Computed values

[r2SCAN, for the best-conducting or the mean polarisation] In3Te2 in R-3m (remark: above a zero of ε1 at 1.00 eV that is too damped to count): lowest plasmon energy for the electric field along the most conductive direction or averaged over directions = 13.25 eV
[PBEsol, for the best-conducting or the mean polarisation] Ba4SI3 in #13, wavelength: 1550, thickness: 10: lowest plasmon energy for the electric field along the most conductive direction or averaged over directions = 2.21 eV
[r2SCAN, for the best-conducting or the mean polarisation] AcCu2Al5 in #71 (remark: above a zero of ε1 at 1.13 eV that is too damped to count): lowest plasmon energy for the electric field along the most conductive direction or averaged over directions = 13.86 eV
[r2SCAN, for the best-conducting or the mean polarisation] Ti5CuGa3 in #193 (remark: above a zero of ε1 at 1.07 eV that is too damped to count): lowest plasmon energy for the electric field along the most conductive direction or averaged over directions = 17.12 eV
[r2SCAN+rVV10, for the best-conducting or the mean polarisation] Cu3SiTe4 in #121 (remark: above a zero of ε1 at 1.22 eV that is too damped to count): lowest plasmon energy for the electric field along the most conductive direction or averaged over directions = 16.11 eV
[r2SCAN, for the best-conducting or the mean polarisation] Ba7In3O2 in #65 (remark: above a zero of ε1 at 0.64 eV that is too damped to count): lowest plasmon energy for the electric field along the most conductive direction or averaged over directions = 6.68 eV
[r2SCAN, for the best-conducting or the mean polarisation] Chevrel-phase Mo3S4 (remark: above a zero of ε1 at 0.59 eV that is too damped to count): lowest plasmon energy for the electric field along the most conductive direction or averaged over directions = 22.35 eV
[r2SCAN, for the best-conducting or the mean polarisation] Mg3AlHf12C4N12 in #229 (remark: above a zero of ε1 at 2.10 eV that is too damped to count): lowest plasmon energy for the electric field along the most conductive direction or averaged over directions = 20.30 eV